rock salt lead polonide / r²SCAN + spin-orbit coupling (remark: The undoped crystal's own electrons and holes change the coefficient by 10 μV/K or more up to 10¹⁹ per cm³ at 300 K, up to 10²⁰ at 600 K and up to 10²⁰ at 900 K, and the second set's often at heavier doping and lower temperature too. Those values hang on the overlap, and on giving electrons and holes the same relaxation time. r2SCAN can close a real gap. HSE06 gives these bands no gap) / relaxation-time-normalized electrical conductivity of the undoped crystal at 300 K 15 ×10¹⁸ per Ω m s / relaxation-time-normalized electrical conductivity of the undoped crystal at 600 K 33 ×10¹⁸ per Ω m s / relaxation-time-normalized electrical conductivity of the undoped crystal at 900 K 55 ×10¹⁸ per Ω m s
TlC3H2S (P-1, #2) / r²SCAN + spin-orbit coupling / σ/τ in the direction of maximum conductivity at zero doping and T = 900 K 0.00046 ×10¹⁸ per Ω m s / intrinsic conductivity per relaxation time σ/τ at 900 K along the second most conductive axis 0.00029 ×10¹⁸ per Ω m s / smallest principal value of intrinsic σ/τ at 900 K 0.00012 ×10¹⁸ per Ω m s
Ag2GeSe2S (Cmc2_1, #36) / HSE06 + spin-orbit coupling / relaxation-time-normalized electrical conductivity of the undoped crystal at 600 K 0.00015 ×10¹⁸ per Ω m s / relaxation-time-normalized electrical conductivity of the undoped crystal at 900 K 0.0083 ×10¹⁸ per Ω m s
SrAu2P4 (Fddd, #70) / HSE06 + spin-orbit coupling / intrinsic c-axis conductivity per unit relaxation time (σc/τ) at T = 300 K 0.00017 ×10¹⁸ per Ω m s / intrinsic c-axis conductivity per unit relaxation time (σc/τ) at T = 600 K 0.026 ×10¹⁸ per Ω m s / intrinsic c-axis conductivity per unit relaxation time (σc/τ) at T = 900 K 0.16 ×10¹⁸ per Ω m s